{"compound": "copper germanate", "space_group": "No. 2", "method": "r²SCAN+U+rVV10", "conventional cell volume (10 atoms) [Å³]": 98.00}
{"compound": "GeSi₃", "space_group": "No. 156", "method": "SevenNet-l3i5 (machine-learned potential)", "conventional cell volume [Å³]": 254.6, "number of formula units Z": 3}